Computed values

We ran DFT (r2SCAN) on CuPt6W [P4/mmm] and found that its energy above hull is 0.0 meV/atom, its cohesive energy is 6.02 eV/atom, its states at Fermi level is 0.54 per eV per atom, its unenhanced Sommerfeld coefficient is 10.24 mJ/(mol K²), its density is 19.84 g/cm³ and its formation energy with spin-orbit coupling is -0.252 eV/atom.

When PdTi3N [Imma] is calculated with DFT (r2SCAN), the energy above hull is 0.0 meV/atom, the cohesive energy is 5.71 eV/atom, the states at Fermi level is 0.58 per eV per atom, the unenhanced Sommerfeld coefficient is 6.90 mJ/(mol K²) and the density is 6.41 g/cm³.